Within MACE-MPA-0 (machine-learned potential), ordered SnHf0.5Zr0.5O3 in P4/mmm is found to have a conventional cell volume (10 atoms) of 144.6 Å³.
Tl3PbMn2Cl9 in P-3m1 was studied in r²SCAN+U+rVV10, where its conventional cell volume (15 atoms) equals 421.9 Å³.
ordered Al0.75Ga0.25P0.75As0.25 in P1 was studied in GFN1-xTB (tight binding), where its conventional cell volume (8 atoms) equals 173.6 Å³.
B2 ScRu was studied in DFT (r2SCAN), where its conventional cell volume (Z = 1) equals 32.57 Å³ and its volume per atom equals 16.28 Å³.
NiCu2Sn3 in P6_3/mcm was studied in DFT (r2SCAN), where its conventional cell volume (12 atoms) equals 216.2 Å³.
Ti4WN5 in I4/m was studied in DFT (r2SCAN), where its conventional cell volume equals 192.6 Å³, its number of atoms in the cell equals 20 and its volume per atom equals 9.630 Å³.
TlBeB3O6 in Pna21 was studied in DFT (r2SCAN), where its conventional cell volume equals 532.0 Å³ and its number of atoms in the cell equals 44.
ordered CuGaTe1.5S0.5 in C2 was studied in DFT (r2SCAN), where its conventional cell volume (16 atoms) equals 398.2 Å³.
MoPdAg2 in P2_1/m was studied in DFT (r2SCAN), where its conventional cell volume equals 1306 Å³ and its number of formula units Z equals 20.
Within DFT (r2SCAN), SrY2TiN4 in Cmcm is found to have a conventional cell volume (Z = 4) of 490.6 Å³.
Within DFT (r2SCAN), Cs2RbLuH6 in Fm-3m is found to have a conventional cell volume of 906.8 Å³ and a number of formula units Z of 4.
CrNb4Se8 in P6_3/mmc was studied in r²SCAN+rVV10, where its conventional cell volume (Z = 2) equals 526.5 Å³.
Within PET-OMAD-S+D3(BJ) (machine-learned potential), Te5S in P1 is found to have a conventional cell volume of 166.3 Å³, a number of atoms in the cell of 6 and a volume per atom of 27.72 Å³.
Within hybrid DFT (HSE06), Re2CoSn3 in Cmmm is found to have a conventional cell volume of 228.8 Å³ and a number of atoms in the cell of 12.
RbPd5Pb3 in P4/mmm was studied in DFT (r2SCAN), where its conventional cell volume equals 211.4 Å³, its number of formula units Z equals 1 and its volume per atom equals 23.49 Å³.
Ti2RhAu6 in C2/m was studied in DFT (r2SCAN), where its conventional cell volume (18 atoms) equals 298.1 Å³.